SOGGA gives AgIn3SbAsSe2 (space group Pmm2) (3/3 SL) a formation energy from the elements of -0.18 eV per atom.
r2SCAN+D3(BJ) gives POBr (space group P4/nmm) a formation energy from the elements of -0.52 eV per atom.
r2SCAN gives Mn4B3N (space group P-6m2) a formation energy from the elements of -0.01 eV per atom.
PBEsol predicts that Zr6PdSb (space group Pm-3) has a formation energy from the elements of -0.43 eV per atom.
PBEsol predicts that Zn3SiGe2P6 (space group C2) has a formation energy from the elements of -0.22 eV per atom.
r2SCAN+rVV10 predicts that CoMn2S3 (space group P-4m2) has a formation energy from the elements of -0.89 eV per atom.
r2SCAN+rVV10 predicts that Th2CAs (space group I-42d) has a formation energy from the elements of -0.90 eV per atom.
r2SCAN gives EuNi2GeSi (space group I4mm) a formation energy from the elements of -0.64 eV per atom.